Calculated properties

[r2SCAN + spin-orbit coupling] Rb₃Ta(O₂)₄ (I4̄2m), electrons as charge carriers: Seebeck coefficient at 900 K (doping 1e+18 per cm³) = -761 μV/K, Seebeck coefficient at 900 K (doping 1e+19 per cm³) = -563 μV/K, Seebeck coefficient at 900 K (doping 1e+20 per cm³) = -366 μV/K, Seebeck coefficient at 900 K (doping 1e+21 per cm³) = -176 μV/K
[r²SCAN] Ba(BrO₃)₂ (Fdd2) (remark: without LO-TO splitting): highest zone-center phonon frequency = 846 cm-1
[r2SCAN with HSE06's shift] Sc₂O₃–HfO₂–La₂O₃ glass (36 mol% Sc₂O₃, 52.9 mol% HfO₂, 11 mol% La₂O₃) (remark: a learned potential made the glass): computed Tauc gap = 5.36 eV, refractive index at 633 nm = 2.081
[HSE] Hf₂TeS₆ (C2/m): electronic permittivity = 8.46, refractive index = 2.91, birefringence = 1.111, reflectance below the gap = 0.239, electronic polarisability = 36.2 Å³ per formula unit
[r2SCAN+rVV10 with HSE06 band edges] P-3m1 Nd2O2Se(0001) on I41/amd GdVO4(110) (remark: 4f levels left out): valence offset (film less substrate) = 3.04 eV, conduction offset (film less substrate) = 1.56 eV
[r2SCAN+rVV10] SeS (P1), (001) facet, terminated by half a layer of Se, with Se, S and Se beneath and, on the other side, terminated by half a layer of Se, with S, S, Se and S beneath: mean surface energy = 0.30 J/m², mean tensile surface stress averaged over directions = -0.1 N/m
[r2SCAN+rVV10] K₃Ag₂Cl₇ (I4/mmm): states at the Fermi level per eV per atom of its element (Ag 4d) = 0.36, states at the Fermi level per eV per atom of its element (Cl 3p) = 0.18
[r2SCAN+rVV10] RbSrInCl₆ (P3̄1c): nearest neighbours (In–Cl) = 2.53 Å, nearest neighbours (Sr–Cl) = 2.89 Å, nearest neighbours (Rb–Cl) = 3.23 Å
[r2SCAN+rVV10] Co₅RhTe₁₂ (C2/m): computed band gap with spin-orbit coupling = 0.00 eV
[r²SCAN] TaW₂Si₅ (P4/mmm), (001) facet: surface energy = 1.50 J/m2
[r²SCAN] Ba₅Nb₀.₅Ta₃.₅O₁₅ (P3̄m1), random solid solution: mixing energy = -0.2 meV/atom, interaction parameter = -0.008 eV per shared site, density = 7.73 g/cm³, volume above Vegard's law = 0.0 %
[HSE] LaNiSb (F4̄3m), (111) facet, terminated by half a layer of La, with Ni beneath, from the bulk band edges: surface ionization energy = 2.01 eV